Calculated properties

ordered Mg0.5Hg0.5S (space group Cm), +1% biaxial strain in the (001) plane; HSE06 hybrid DFT; maximum first-shell bond length around mercury 2.576 Å; out-of-plane strain ε⊥ for the (001) orientation -1.280 %